1. I4/mmm ZrAl3(001) on P21/c Ag2SiS3(001): r2SCAN+rVV10 (remark: this method failed a lab check: work of separation) separation work 1.34 J/m2
2. hexagonal V$_2$AlC(0001) grown on tetragonal Co$_2$B(101): r2SCAN+rVV10 separation work 5.80 J/m2, minimum distance across the interface d$_{min}$ 2.22 angstrom, contact potential 0.49 eV
3. hexagonal Ru(10$\bar{1}$0) grown on rock-salt PaAs(100): r2SCAN+rVV10 separation work 4.44 J/m2, minimum distance across the interface d$_{min}$ 2.39 angstrom, contact potential 1.51 eV
4. Pb(001)/GeO$_2$(101) (rutile structure) interface: r2SCAN+rVV10 (remark: this method failed a lab check: a work of adhesion's change between two substrates) ideal work of separation (W$_{sep}$) 0.84 J/m2, W$_{ad}$ (capped at 2γ_metal) 0.84 J/m2
5. tetragonal TiAl(110) grown on rhombohedral KErS$_2$(0001): r2SCAN+rVV10 (remark: this method failed a lab check: work of separation) separation work 0.25 J/m2
6. β-Ba$_2$TiO$_4$(001) grown on orthorhombic Li$_2$PdO$_2$(001): r2SCAN+rVV10 separation work 0.92 J/m2, minimum distance across the interface d$_{min}$ 1.86 angstrom, interface dipole -0.17 eV
7. tetragonal GeO$_2$(100) grown on rhombohedral MgPdF$_6$(11$\bar{2}$0): r2SCAN+rVV10 separation work 0.533 J/m2, minimum distance across the interface d$_{min}$ 1.96 angstrom, interface dipole -0.195 eV
8. fcc Al(100) grown on PbFCl-type BaHBr(001): r2SCAN+rVV10 (remark: this method failed a lab check: work of separation) separation work 0.260 J/m2
9. orthorhombic Sr$_2$Si(001) grown on orthorhombic LaAsTe(100): r2SCAN+rVV10 separation work 1.12 J/m2, minimum distance across the interface d$_{min}$ 3.10 angstrom, interface dipole 0.12 eV
10. hexagonal Ti(10$\bar{1}$0) grown on tetragonal LaOCl(001): r2SCAN+rVV10 (remark: this method failed a lab check: work of separation) separation work 0.899 J/m2
11. Fm-3m YH2(110) on Pm-3m SrMg(110): r2SCAN+rVV10 separation work 1.05 J/m2, minimum distance across the interface d$_{min}$ 2.03 angstrom, contact potential -1.22 eV
12. I4/m Hf5Te4(100) on P3121 Te(10-10), fit 2: r2SCAN+rVV10 (remark: this method failed a lab check: work of separation) separation work 1.08 J/m2
13. orthorhombic CsO(010) grown on orthorhombic GeS(100): r2SCAN+rVV10 separation work 0.52 J/m2, minimum distance across the interface d$_{min}$ 2.26 angstrom, interface dipole -2.03 eV
14. orthorhombic BaCO$_3$(001) grown on rhombohedral SbI$_3$(0001): r2SCAN+rVV10 separation work 0.211 J/m2, minimum distance across the interface d$_{min}$ 3.11 angstrom, interface dipole -0.230 eV
15. I4/mmm La2O2Te(101) on F-43m GaAs(111)B, fit 2: r2SCAN+rVV10 separation work 1.21 J/m2, minimum distance across the interface d$_{min}$ 1.90 angstrom, interface dipole -3.23 eV
16. hexagonal BN(0001) grown on cubic CrN(100): r2SCAN+rVV10 separation work 0.62 J/m2, minimum distance across the interface d$_{min}$ 2.58 angstrom, interface dipole -0.86 eV
17. rhombohedral BiAlO$_3$(11$\bar{2}$0) grown on tetragonal CuInS$_2$(110): r2SCAN+rVV10 separation work 1.09 J/m2, minimum distance across the interface d$_{min}$ 2.10 angstrom, interface dipole -0.385 eV
18. hexagonal MoTe$_2$(0001) grown on hexagonal Na$_3$P(0001): r2SCAN+rVV10 separation work 0.40 J/m2, minimum distance across the interface d$_{min}$ 3.14 angstrom, interface dipole 1.80 eV
19. Tl(0001)/V-terminated SrVO$_3$(001) (cubic perovskite type) interface: r2SCAN+rVV10 ideal work of separation (W$_{sep}$) 0.76 J/m2, W$_{ad}$ (capped at 2γ_metal) 0.76 J/m2, contact angle 52 °, interfacial spacing d 2.63 angstrom
20. Pb(001) on Al-ended Nb2AlC(0001) (211 MAX structure): r2SCAN+rVV10 ideal work of separation (W$_{sep}$) 1.49 J/m2, W$_{ad}$ (capped at 2γ_metal) 0.933 J/m2, contact angle 0 °, interfacial spacing d 2.50 angstrom
21. rhombohedral MgCO$_3$(10$\bar{1}$4) grown on rhombohedral Ga$_2$O$_3$(10$\bar{1}$1): r2SCAN+rVV10 separation work 0.898 J/m2, minimum distance across the interface d$_{min}$ 1.84 angstrom, interface dipole -0.932 eV
22. I41/amd YSi2(001) on I4/mmm Bi2O2Se(112): r2SCAN+rVV10 (remark: this method failed a lab check: work of separation) separation work 0.83 J/m2
23. Cmcm ZrSi2(010) on Fm-3m HfO2(111): r2SCAN+rVV10 (remark: this method failed a lab check: work of separation) separation work 1.52 J/m2
24. hexagonal MnBi(10$\bar{1}$0) grown on fcc Au(110): r2SCAN+rVV10 separation work 1.70 J/m2, minimum distance across the interface d$_{min}$ 2.69 angstrom, contact potential -0.617 eV
25. P42/mnm SnO2(101) on C2/c Ta2O5(100): r2SCAN+rVV10 separation work 3.20 J/m2, minimum distance across the interface d$_{min}$ 2.08 angstrom, interface dipole -0.230 eV
26. tetragonal AgAlS$_2$(101) grown on tetragonal CuInS$_2$(101), fit 2: r2SCAN+rVV10 separation work 0.61 J/m2, closest atomic contact across the interface 2.26 angstrom, interface dipole 0.19 eV
27. orthorhombic Cu$_3$Sn(100) grown on cubic SrPd$_2$(111): r2SCAN+rVV10 separation work 2.06 J/m2, minimum distance across the interface d$_{min}$ 2.63 angstrom, contact potential 1.86 eV
28. fcc Ag(110) grown on tetragonal ZnSiAs$_2$(101): r2SCAN+rVV10 (remark: this method failed a lab check: work of separation) separation work 1.04 J/m2
29. pyrite-type PdAs$_2$(111) grown on hexagonal WSe$_2$(0001): r2SCAN+rVV10 (remark: this method failed a lab check: work of separation) separation work 0.60 J/m2
30. hexagonal Nb$_3$S$_4$(11$\bar{2}$0) grown on orthorhombic NiGe(001): r2SCAN+rVV10 separation work 1.39 J/m2, minimum distance across the interface d$_{min}$ 2.18 angstrom, contact potential 0.34 eV
31. tetragonal RbAlF$_4$(001) grown on triclinic Ca$_2$V$_2$O$_7$(101): r2SCAN+rVV10 separation work 0.33 J/m2, minimum distance across the interface d$_{min}$ 2.42 angstrom, interface dipole -1.79 eV
32. hexagonal AlN(10$\bar{1}$0) grown on cubic CaSe(100): r2SCAN+rVV10 separation work 0.838 J/m2, minimum distance across the interface d$_{min}$ 2.43 angstrom, interface dipole 0.801 eV